Simulation summary

We ran r²SCAN on orthorhombic cesium diiodobromide (space group Pnma) and found that its theoretical density is 4.26 g/cm3, its E_compound − E_competing phases is -18 meV/atom and its cohesive energy per atom is 2.19 eV atom⁻¹.
When tetragonal Sr2FeRuO6 (space group P4/mmm) is calculated with r²SCAN+U, the theoretical density is 5.85 g/cm3 and the DOS(EF) is 0.057 per eV per atom.